Ta5Ge3 (112) surface (space group I4/mcm, no. 140), Ge termination above 2 Ta and, on the other side, Ta2Ge4 termination above Ge by DFT-r2SCAN -> mean surface energy 1.96 J/m², mean tensile surface stress averaged over directions 3.1 N/m
Sr2ZnN2(110) covered by AuSn(10-10) by r2SCAN+rVV10 (remark: this method failed a lab check: work of separation) -> work of separation 1.05 J/m²
SnP2S6 (space group R3, no. 146) by DFT-r2SCAN -> powder d 18.6 pm/V, largest d with pump and harmonic polarised alike 25.4 pm/V, Miller ratio 0.131 pm/V
TcCsHCl6 (space group Cm, no. 8) by DFT-HSE06 -> theoretical band gap 3.0 eV